Computed values

| formula | symmetry | functional | result |
|---|---|---|---|
| K2SeBr6 | Fm-3m | DFT (r2SCAN) | cell volume (36 atoms) 1155 Å³ |
| LiHg2TiF6 | C2 | r²SCAN+U | cell volume (Z = 2) 320.4 Å³; volume per atom 16.02 Å³ |
| α-Sn | Fd-3m | GFN1-xTB (tight binding) | cell volume (8 atoms) 275.5 Å³ |
| InGaTe3 | Cc | hybrid DFT (HSE06) | cell volume 693.4 Å³; number of atoms in the cell 20 |
| diamond cubic Si | Fd-3m | SevenNet-0 (machine-learned potential) | cell volume 163.1 Å³; number of atoms in the cell 8; volume per atom 20.38 Å³ |
| AgCuZnTiSe4 | I-4 | PET-OMat-S (machine-learned potential) | cell volume 385.2 Å³; number of formula units Z 2 |
| Hf3InN | Cmcm | DFT (r2SCAN) | cell volume 353.8 Å³; number of formula units Z 4 |
| YMn8Fe4 | Cm | DFT (r2SCAN) | cell volume (26 atoms) 371.5 Å³ |
| PbS | P4/nmm | r²SCAN+rVV10 | cell volume (Z = 2) 103.5 Å³ |
| Er5Au2Sb | I4/mcm | DFT (r2SCAN) | cell volume 813.1 Å³; number of atoms in the cell 32 |
| Ti5Ge | Cmmm | DFT (PBEsol) | cell volume 191.1 Å³; number of formula units Z 2; volume per atom 15.92 Å³ |
| IrSe2 | C2/m | DFT (PBE) | cell volume (18 atoms) 359.1 Å³ |
| Sm4GaSbS9 | Aea2 | DFT-LDA | cell volume (120 atoms) 2573 Å³ |
| Hf5ZrFe2 | Cm | DFT (r2SCAN) | cell volume 307.2 Å³; number of formula units Z 2; volume per atom 19.20 Å³ |
| Zn2CdSnO4 | P4mm | DFT (PBE) | cell volume 127.8 Å³; number of formula units Z 1; volume per atom 15.98 Å³ |
| NbGe2O6 | P-31m | DFT (r2SCAN) | cell volume 91.58 Å³; number of formula units Z 1 |